## monoclinic BaVO₂(AsO₄) [P2₁/c]
r²SCAN shifted to the HSE06 gap results
refractive index at 589 nm (at 43° from c): 1.91
refractive index at 589 nm (at 43° from a): 1.97
refractive index at 589 nm (along b): 2.05

## Zr6OS [R-3]
DFT-r2SCAN results
field gradient Vzz (Zr): -5.35 ×10²¹ V/m²
field gradient's asymmetry (Zr): 0.52
quadrupole coupling size (Zr): 22.7 MHz
highest NQR line (Zr): 6.51 MHz
field gradient Vzz (O): -0.25 ×10²¹ V/m²
field gradient's asymmetry (O): 0.00

## LaCrSe3 [Pnma]
DFT-r2SCAN results
distance to the next valence band of its spin: 0.08 eV

## (001) tetragonal CoIr surface [I4₁/amd], CoIr termination above CoIr
DFT-r2SCAN results
surface energy: 2.77 J/m²

## ZnFeF5 [P-1]
r²SCAN+U results
energy above hull: 54 meV/atom
density: 4.09 g/cm³

## tetragonal NbZnGaAl [I4̄m2]
DFT-r2SCAN results
shear modulus: 83.6 GPa
Young's modulus: 207 GPa
Poisson ratio: 0.24
density: 6.76 g/cm³
hydrostatic bulk modulus: 133 GPa
universal anisotropy index: 2.1

## monoclinic Cu₂ZrTeSe₂ [C2/m]
HSE06 + spin-orbit coupling results
undoped Seebeck coefficient (third, 300 K): -556 μV/K
undoped Seebeck coefficient (third, 600 K): -395 μV/K
undoped Seebeck coefficient (third, 900 K): -305 μV/K

## G-phase Ta₆Co₁₆Ge₇
DFT-r2SCAN results
states at Fermi level with spin-orbit coupling: 0.55 per eV per atom

## triclinic Ca₂CoRhO₆ [P1̄]
r²SCAN+U results
bulk modulus: 168 GPa

## triclinic C₁₂H₁₀N₂O₇S₂Zn₂ [P1̄]
r²SCAN+rVV10 results
shear modulus: 9.3 GPa
Young's modulus: 24.6 GPa
Poisson ratio: 0.31
density: 2.31 g/cm³
hydrostatic bulk modulus: 19.6 GPa
universal anisotropy index: 3.4

## monoclinic CuCd(SeO₃)₂ [P2₁/c]
r²SCAN+U results
magnetic moment: 0.10 μB per atom

## tetragonal Ba₂YWO₆ [P4₂/m]
DFT-HSE06 results
sizes of the largest moments within atomic spheres (W): 0.41 μB

## Pnma Sr2Ge(100) on P63mc AlN(10-10)
r²SCAN+rVV10 results
work of separation: 1.53 J/m²
shortest distance across: 2.51 Å
interface dipole: -1.39 eV

## marcasite-type ruthenium ditelluride
r²SCAN + spin-orbit coupling results
remark: The undoped crystal's own electrons and holes change the coefficient by 10 μV/K or more up to 10¹⁸ per cm³ at 600 K and up to 10¹⁹ at 900 K, and the second set's often at heavier doping and lower temperature too. Those values hang on the gap, and on giving electrons and holes the same relaxation time. r2SCAN usually makes a gap too narrow. HSE06 gives these bands a gap of 0.97 eV
undoped conductivity over relaxation time (c, 300 K): 0.00025 ×10¹⁸ per Ω m s
undoped conductivity over relaxation time (c, 600 K): 0.061 ×10¹⁸ per Ω m s
undoped conductivity over relaxation time (c, 900 K): 0.51 ×10¹⁸ per Ω m s

## hexagonal Sr₆IrBi₂ [P6̄2m], 193Ir Mössbauer parameters
r²SCAN+rVV10 results
isomer shift against Ir metal (Ir): 1.34 mm/s

## tetragonal In₂GaAs₃ [I4̄m2]
r²SCAN+rVV10 results
electrons per atom (filled shells, In 5s): 1.0
band centre from the valence band top (filled shells, In 5s): -5.97 eV
electrons per atom (filled shells, In 5p): 1.7
electrons per atom (filled shells, Ga 4s): 1.1
band centre from the valence band top (filled shells, Ga 4s): -6.94 eV
electrons per atom (filled shells, Ga 4p): 1.8